[r2SCAN+SOC] K2NaBiO4 (#82): VB spin splitting = 0.00 meV, spin splitting of the conduction band = 0.00 meV
[HSE] Ba5Se4Te (#87): cell volume per atom = 38.0 Å3/atom
[r²SCAN] YHf2Ga2 (P4/mbm): ħω_p (intraband, unscreened) = 4.16 eV, minimum Drude plasma frequency over polarization directions = 3.14 eV, position of the lowest plasmon resonance = 14.74 eV, −ε_1/ε_2 at 633 nm = 0.04, percentage of solar radiation absorbed by an opaque slab = 45 %, visible light transmittance of a 10 nm film = 38 %
[r²SCAN] Li2B3O4F3 (#19): electron effective mass along a = 0.61 mₑ, effective mass of electrons along the crystallographic b axis = 0.80 mₑ, electron effective mass along the c axis = 0.82 mₑ